Computed values

| Crystal | Symmetry | System | Theory | Remark | Result |
|---|---|---|---|---|---|
| FrKMnBr4 | P21/m | - | r²SCAN+SOC | - | magnetic anisotropy constant 0.018 MJ/m³; magnetic anisotropy energy 0.028 meV per magnetic atom |
| non-crystalline Si0.22Te0.78O2 | - | - | r²SCAN+rVV10 | a learned potential made the glass | density 5.012 g/cm³; Young's modulus 51.847 GPa; mean coordination of the cations 4.075; mean bond length 1.894 Å; formation energy -1.481 eV/atom |
| Ba2HFI2 | P-4m2, No. 115 | - | DFT-PBEsol | - | volume 27.5 Å³/atom |
| CdMg5S2Se2Te2 | P1, No. 1 | - | DFT-PBEsol | - | mean electron mass 0.19 m_e |
| PdNi2 | Fd-3m, No. 227 | - | DFT (r2SCAN) | - | permittivity at 633 nm (ε1) -5.4; permittivity at 633 nm (ε2) 22 |
| Hg2TeI | Ima2, No. 46 | - | r²SCAN+rVV10 | - | interband ε2 (0.5 eV) 2.5; interband ε2 (0.75 eV) 0.78; interband ε2 (1 eV) 0.77; interband ε2 (1.25 eV) 0.98; interband ε2 (1.5 eV) 1.2; interband ε2 (2 eV) 3.8 |
| Cs3In2Br7 | I4/mmm | - | r²SCAN+rVV10 | - | colour CIELAB (L*) 28; colour CIELAB (a*) -2; colour CIELAB (b*) -13; colour CIELAB (C*) 13 |
| Ni2In-type calcium fluoride | - | electron transport | r²SCAN+SOC | - | Seebeck coefficient at 300 K (doping 1e+18 per cm³) -444 μV/K; Seebeck coefficient at 300 K (doping 1e+19 per cm³) -250 μV/K; Seebeck coefficient at 300 K (doping 1e+20 per cm³) -91 μV/K; Seebeck coefficient at 300 K (doping 1e+21 per cm³) -22 μV/K |
| NbCa7Si4O17F | Pc, No. 7 | fluorine-site vacancy, under the most favorable growth conditions for the defect | r²SCAN with HSE06 band edges | - | formation energy with Fermi level in mid gap 0.04 eV |
| CoScC2 | Amm2, No. 38 | - | hybrid DFT (HSE06) | - | energy of formation -0.27 eV/atom |
| Mg2Ba8Li6NF23 | I4/mmm, No. 139 | - | G₀W₀@r²SCAN | - | calculated band gap by G0W0 5.11 eV |
| Mg2CoRuP2 | Ibam | - | DFT (r2SCAN) | - | field gradient Vzz (P) -3.11 ×10²¹ V/m²; field gradient's asymmetry (P) 0.09 |